formula & space group & method & remark & total magnetic moment per formula unit [μB] \\
\hline
MgZn2P2 & Pmn21, No. 31 & DFT (r2SCAN) & - & 0.00 \\
LiFePtO4 & Imma & r²SCAN+U & - & 0.00 \\
Ga3Te & R-3m, No. 166 & r²SCAN+rVV10 & - & 0.00 \\
Pr17Dy6SbO36 & P1, No. 1 & DFT (r2SCAN) & 4f moments left out & 0.00 \\
Si5As3H & P-3m1, No. 164 & DFT (r2SCAN) & - & 0.00 \\
Zn4P6N12S & I-43m, No. 217 & DFT (r2SCAN) & - & 0.00 \\
V2TiWS8 & Pmm2, No. 25 & DFT-PBEsol & another spin order may be lower & 1.35 \\
CdAsP & I212121, No. 24 & r²SCANh & - & 0.00 \\